Computed values

Compound, Symmetry, Method, Total magnetic moment [μB/formula unit]
KNiAs, P63/mmc, r2SCAN+rVV10, 0.00
Mn2Ni2GeSi, Pmc21, r2SCAN, 6.32
Ti2TaSn, Fm-3m, r2SCAN, 0.00
Na3OsO4(OH)2, P21/m, r2SCAN, 0.00